First-principles data

Q: What does r2SCAN meta-GGA give for silver at an interstitial site in TiO2 glass (mean across sites) (remark: the same calculation in HSE06 failed its lab check; a learned potential made the glass)?
A: The (+/2+) double donor level above the valence band is 0.64 eV, the (0/+) donor level above the valence band is 2.87 eV, the (−/0) acceptor level above the valence band is 2.95 eV and the (−/+) transition level above the valence band is 2.91 eV.

Q: What does r2SCAN with HSE06 band edges give for an aluminum-on-magnesium substitution in MgO (Fm-3m, cubic) (remark: further charges may be stable)?
A: The (0/+) donor level above the valence band is 6.49 eV and the (0/+) donor level below the conduction band is 0.05 eV.

Task: estimate the r2SCAN with HSE06 band edges result for a nitrogen-on-oxygen substitution in Li2O2 (C2/m, monoclinic).
Answer: (0/+) donor level above the valence band 1.28 eV, (0/+) donor level below the conduction band 3.62 eV, (−/0) acceptor level above the valence band 3.66 eV and (−/0) acceptor level below the conduction band 1.25 eV

Q: What does r2SCAN with HSE06 band edges give for an aluminum-on-beryllium substitution in Cu2BeSiSe4 (I-42m, tetragonal)?
A: The (0/+) donor level above the valence band is 1.65 eV and the (0/+) donor level below the conduction band is 0.05 eV.

Task: estimate the HSE06 hybrid DFT result for a vacant magnesium site in MgZrN2 (R-3m, rhombohedral) (remark: further charges may be stable).
Answer: (2−/4+) transition level above the valence band 0.56 eV and (2−/4+) transition level below the conduction band 1.48 eV

Q: What does HSE06 hybrid DFT give for cadmium on the silver site in Ag4CdSi2S7 (Cc, monoclinic) (4a site at (0.07, 0.29, 0.36))?
A: The (0/+) donor level above the valence band is 2.34 eV and the (0/+) donor level below the conduction band is 0.04 eV.

Task: estimate the r2SCAN+rVV10 with HSE06 band edges result for a fluorine-on-selenium substitution in AgCd2InSe4 (I-42m, tetragonal) (remark: further charges may be stable).
Answer: (−/+) transition level above the valence band 1.18 eV and (−/+) transition level below the conduction band 0.02 eV

Q: What does r2SCAN with HSE06 band edges give for mercury on the copper site in CuHg2GaS4 (I-4, tetragonal)?
A: The (0/+) donor level above the valence band is 0.97 eV and the (0/+) donor level below the conduction band is 0.00 eV.

Task: estimate the DD-RSH-CAM result for a vacant tellurium site in Cu2HgSiTe3Se (Cm, monoclinic) (2a site at (0.64, 0, 0.21)).
Answer: (−/0) acceptor level above the valence band 0.65 eV and (−/0) acceptor level below the conduction band 0.24 eV

Q: What does HSE06 hybrid DFT give for hydrogen at an interstitial site in La2SiO5 (C2/c, monoclinic)?
A: The (−/+) transition level above the valence band is 3.57 eV and the (−/+) transition level below the conduction band is 2.00 eV.

Task: estimate the r2SCAN+rVV10 with HSE06 band edges result for hydrogen at an interstitial site in InSbS (C2/m, monoclinic).
Answer: (−/+) transition level above the valence band 0.80 eV and (−/+) transition level below the conduction band 0.61 eV

Task: estimate the r2SCAN with HSE06 band edges result for a vacant zinc site in Sr9Cu2Zn4O14 (C2/m, monoclinic) (on the 4i (0.39, 0, 0.8) site) (remark: further charges may be stable).
Answer: (2−/−) double acceptor level above the valence band 0.90 eV and (2−/−) double acceptor level below the conduction band 2.73 eV

Q: What does HSE06 hybrid DFT give for a carbon-on-oxygen substitution in kotoite-type Mg3(BO3)2 (4g (0.25, 0.68, 0)) (remark: further charges may be stable)?
A: The (0/+) donor level above the valence band is 2.38 eV, the (0/+) donor level below the conduction band is 4.89 eV, the (−/0) acceptor level above the valence band is 3.04 eV, the (−/0) acceptor level below the conduction band is 4.22 eV, the (2−/−) double acceptor level above the valence band is 5.67 eV and the (2−/−) double acceptor level below the conduction band is 1.59 eV.

Task: estimate the r2SCAN with HSE06 band edges result for a tin-on-bismuth substitution in Sr2BiScO6 (P2_1/c, monoclinic).
Answer: (−/0) acceptor level above the valence band 1.00 eV and (−/0) acceptor level below the conduction band 2.71 eV

Task: estimate the HSE06 hybrid DFT result for selenium on the zinc site in Zn5Se4S (R3m, rhombohedral) (3a site at (0, 0, 0.6)).
Answer: (+/2+) double donor level above the valence band 0.17 eV, (+/2+) double donor level below the conduction band 2.28 eV, (0/+) donor level above the valence band 0.55 eV, (0/+) donor level below the conduction band 1.90 eV, (2−/0) transition level above the valence band 1.88 eV and (2−/0) transition level below the conduction band 0.57 eV

Q: What does HSE06 hybrid DFT give for a chromium-on-yttrium substitution in RbYS2 (R-3m, rhombohedral)?
A: The (0/2+) transition level above the valence band is 0.34 eV, the (0/2+) transition level below the conduction band is 2.93 eV, the (−/0) acceptor level above the valence band is 2.31 eV and the (−/0) acceptor level below the conduction band is 0.96 eV.